DFT results

compound	space group	method	average LO phonon energy [meV]
LaYTe3	Cmcm	r²SCAN+rVV10 and r²SCAN	20
CuInHfSe2S	Cmcm	DFT (r2SCAN)	19
Y6Al2SiS14	P3	DFT (r2SCAN)	37
SrBiCuS3	Cmcm	DFT (r2SCAN)	27
SrYCuS3	Cmcm	DFT (r2SCAN)	32
HgSnS	P3m1	r²SCAN+rVV10 and r²SCAN	30
Mg5CdO6	C2/m	DFT (r2SCAN)	77
BaCaTi2O6	Amm2	DFT (r2SCAN)	79
MgP2	Pna2_1	DFT (r2SCAN)	40
Sr2CaWN4	Pmn21	DFT (r2SCAN)	54
La2Ag2O2SeS	P4mm	DFT (r2SCAN)	36
SrGaAlSe4	P4/nbm	r²SCAN+rVV10 and r²SCAN	27
BAsO3	P21/c	r²SCAN+rVV10 and r²SCAN	78
Rb2Pd3S4	Fmmm	DFT (r2SCAN)	13
Ti3W2O12	Pbcn	DFT (r2SCAN)	89
KH7C3O3	C2/m	r²SCAN+rVV10 and r²SCAN	59